First-principles data

* Ba1 O4 Se1 (P2₁/c): r²SCAN constant-volume heat capacity at 50 K 34.8 J/(mol K), constant-volume heat capacity at 100 K 64.8 J/(mol K), constant-volume heat capacity at 200 K 95.4 J/(mol K), constant-volume heat capacity at 298 K 113.4 J/(mol K), constant-volume heat capacity at 600 K 136.8 J/(mol K), constant-volume heat capacity at 1000 K 144.6 J/(mol K)
* Ca4 Ge3 Pt1 (Pmm2): r²SCAN energy above the convex hull 54 meV per atom, atomization energy per atom 4.00 eV per atom, electronic DOS g(EF) 0.54 per eV per atom, bare linear specific-heat coefficient γb 10.16 mJ/(mol K²), mass per unit volume 4.83 g/cc, formation energy E_f calculated with spin–orbit coupling (SOC) -0.792 eV per atom
* L12 Ni₃Ge, pressurized to 9 GPa: PBEsol+DMFT electronic specific-heat coefficient γ 7.160 mJ/(mol K²)
* Al2 Ba1 Ga1 Pd2 (Cmcm): r²SCAN energy above the convex hull 66 meV per atom, atomization energy per atom 4.09 eV per atom, electronic DOS g(EF) 0.43 per eV per atom, bare linear specific-heat coefficient γb 6.06 mJ/(mol K²), mass per unit volume 6.49 g/cc
* Al1 S2 Sn1 (R3̄m): r²SCAN energy above the convex hull 81 meV per atom, atomization energy per atom 4.03 eV per atom, electronic DOS g(EF) 0.16 per eV per atom, bare linear specific-heat coefficient γb 1.52 mJ/(mol K²), mass per unit volume 4.12 g/cc, formation energy E_f calculated with spin–orbit coupling (SOC) -0.832 eV per atom
* Nb2 Te3 (C2/m): r²SCAN+rVV10 vibrational entropy at 50 K 23.5 J/(mol K), vibrational entropy at 100 K 70.0 J/(mol K), vibrational entropy at 200 K 141.5 J/(mol K), vibrational entropy at 298 K 188.0 J/(mol K), vibrational entropy at 600 K 273.0 J/(mol K), vibrational entropy at 1000 K 336.5 J/(mol K)
* Ge1 Ni5 Sb1 (P4/mmm): r²SCAN energy above the convex hull 63 meV per atom, atomization energy per atom 4.39 eV per atom, electronic DOS g(EF) 0.48 per eV per atom, bare linear specific-heat coefficient γb 7.84 mJ/(mol K²), mass per unit volume 9.06 g/cc, formation energy E_f calculated with spin–orbit coupling (SOC) -0.147 eV per atom
* Mn1 Pd1 Se4 Ti1 (Cm): r²SCAN vibrational entropy at 50 K 32.9 J/(mol K), vibrational entropy at 100 K 98.0 J/(mol K), vibrational entropy at 200 K 197.4 J/(mol K), vibrational entropy at 298 K 262.5 J/(mol K), vibrational entropy at 600 K 381.5 J/(mol K), vibrational entropy at 1000 K 469.7 J/(mol K)
* Ni1 Pt1 Ru2 (Pmmm): PBEsol lowest Γ-point phonon frequency excluding acoustic modes (imaginary reported as negative) 133.7 1/cm, linear CTE α_avg (300 K) 8.119 ppm/K, Grüneisen parameter at 300 K 2.342, Cp at 300 K 99.84 J/(mol K), 298.15 K entropy 130.84 J/(mol K)
* Ir3 Ru1 (P4/mmm), lattice fixed to that of FeIr₃: PBEsol+DMFT electronic specific-heat coefficient γ 8.400 mJ/(mol K²)
* La3NiPt8 (Cm): r²SCAN energy above the convex hull 78 meV per atom, atomization energy per atom 6.07 eV per atom, electronic DOS g(EF) 0.60 per eV per atom, bare linear specific-heat coefficient γb 16.9 mJ/(mol K²), mass per unit volume 14.64 g/cc, formation energy E_f calculated with spin–orbit coupling (SOC) -0.886 eV per atom
* Sr4AgZn2 (I4/mmm): r²SCAN energy above the convex hull 74 meV per atom, atomization energy per atom 1.98 eV per atom, electronic DOS g(EF) 0.64 per eV per atom, bare linear specific-heat coefficient γb 10.57 mJ/(mol K²), mass per unit volume 4.12 g/cc
* anti-CdI2-type Ti₂O (P3̄m1): PBEsol+DMFT electronic specific-heat coefficient γ 3.039 mJ/(mol K²)
* Al4 Ga1 Ti1 (Cmc2₁): r²SCAN energy above the convex hull 112 meV per atom, atomization energy per atom 3.83 eV per atom, electronic DOS g(EF) 0.48 per eV per atom, bare linear specific-heat coefficient γb 6.84 mJ/(mol K²), mass per unit volume 3.94 g/cc
* MnAl12 (Im-3), -1.5% biaxial strain in the (001) plane: PBEsol+DMFT electronic specific-heat coefficient γ 7.83 mJ/(mol K²)
* Ag1 Se5 Sr2 Zr1 (Cmc2₁): r²SCAN+rVV10 energy above the convex hull 83 meV per atom, atomization energy per atom 4.49 eV per atom, electronic DOS g(EF) 0.39 per eV per atom, bare linear specific-heat coefficient γb 8.28 mJ/(mol K²), mass per unit volume 5.55 g/cc